Computed values

SrZr$_4$Se$_8$ in R$\bar{3}$m / DFT (r2SCAN) / resistivity rise at 300 K 0.35 % per K / resistivity at 77 K 22 μΩ cm / resistivity of 8nm wire along best of three axes at 300 K 96 μΩ cm / current weighted mean free path at 300 K 3.1 nm / Drude lifetime at 300 K 6.0 fs / electronic thermal conductivity by Wiedemann Franz at 300 K 6.7 W/(m K)
hcp hafnium / PBEsol+SOC / resistivity rise at 300 K 0.35 % per K / resistivity at 77 K 6.9 μΩ cm / resistivity of 8nm wire along best of three axes at 300 K 46 μΩ cm / current weighted mean free path at 300 K 4.6 nm / Drude lifetime at 300 K 8.7 fs / electronic thermal conductivity by Wiedemann Franz at 300 K 22 W/(m K)
D019 MoIr$_3$ / DFT (r2SCAN) / resistivity rise at 300 K 0.37 % per K / resistivity at 77 K 2.1 μΩ cm / resistivity of 8nm wire along best of three axes at 300 K 22 μΩ cm / current weighted mean free path at 300 K 7.3 nm / Drude lifetime at 300 K 11 fs / electronic thermal conductivity by Wiedemann Franz at 300 K 50 W/(m K)
half-Heusler MgNiSb in F-43m / DFT (r2SCAN) / resistivity rise at 300 K 0.37 % per K / resistivity at 77 K 1.2 μΩ cm / resistivity of 8nm wire along best of three axes at 300 K 19 μΩ cm / current weighted mean free path at 300 K 13 nm / Drude lifetime at 300 K 16 fs / electronic thermal conductivity by Wiedemann Franz at 300 K 85 W/(m K)
Hf5Si3 in P63/mcm / DFT (r2SCAN) / resistivity rise at 300 K 0.36 % per K / resistivity at 77 K 6.0 μΩ cm / resistivity of 8nm wire along best of three axes at 300 K 34 μΩ cm / current weighted mean free path at 300 K 6.6 nm / Drude lifetime at 300 K 15 fs / electronic thermal conductivity by Wiedemann Franz at 300 K 20 W/(m K)
Ta$_2$Co in I4/mcm / DFT (r2SCAN) / resistivity rise at 300 K 0.36 % per K / resistivity at 77 K 8.0 μΩ cm / resistivity of 8nm wire along best of three axes at 300 K 59 μΩ cm / current weighted mean free path at 300 K 2.8 nm / Drude lifetime at 300 K 7.5 fs / electronic thermal conductivity by Wiedemann Franz at 300 K 15 W/(m K)
SrGaSn in P63/mmc / DFT (r2SCAN) / resistivity rise at 300 K 0.34 % per K / resistivity at 77 K 15 μΩ cm / resistivity of 8nm wire along best of three axes at 300 K 86 μΩ cm / current weighted mean free path at 300 K 12 nm / Drude lifetime at 300 K 19 fs / electronic thermal conductivity by Wiedemann Franz at 300 K 10 W/(m K)
CaSn$_3$ in Pm$\bar{3}$m / PBEsol+SOC / resistivity rise at 300 K 0.34 % per K / resistivity at 77 K 4.7 μΩ cm / resistivity of 8nm wire along best of three axes at 300 K 45 μΩ cm / current weighted mean free path at 300 K 10 nm / Drude lifetime at 300 K 9.7 fs / electronic thermal conductivity by Wiedemann Franz at 300 K 33 W/(m K)
hafnium dodecaboride (HfB$_{12}$) in Fm$\bar{3}$m / DFT (r2SCAN) / resistivity rise at 300 K 0.37 % per K / resistivity at 77 K 6.0 μΩ cm / resistivity of 8nm wire along best of three axes at 300 K 39 μΩ cm / current weighted mean free path at 300 K 4.5 nm / Drude lifetime at 300 K 3.7 fs / electronic thermal conductivity by Wiedemann Franz at 300 K 25 W/(m K)
ScZrNi$_2$Al$_4$ in Amm2 / DFT (r2SCAN) / resistivity rise at 300 K 0.38 % per K / resistivity at 77 K 2.2 μΩ cm / resistivity of 8nm wire along best of three axes at 300 K 24 μΩ cm / current weighted mean free path at 300 K 15 nm / Drude lifetime at 300 K 24 fs / electronic thermal conductivity by Wiedemann Franz at 300 K 40 W/(m K)
SrRhGa$_4$ in Pmma / DFT (r2SCAN) / resistivity rise at 300 K 0.35 % per K / resistivity at 77 K 6.3 μΩ cm / resistivity of 8nm wire along best of three axes at 300 K 39 μΩ cm / current weighted mean free path at 300 K 7.2 nm / Drude lifetime at 300 K 9.3 fs / electronic thermal conductivity by Wiedemann Franz at 300 K 22 W/(m K)
CaF2-type PtGa$_2$ / PBEsol+SOC / resistivity rise at 300 K 0.35 % per K / resistivity at 77 K 2.5 μΩ cm / resistivity of 8nm wire along best of three axes at 300 K 22 μΩ cm / current weighted mean free path at 300 K 7.3 nm / Drude lifetime at 300 K 6.6 fs / electronic thermal conductivity by Wiedemann Franz at 300 K 61 W/(m K)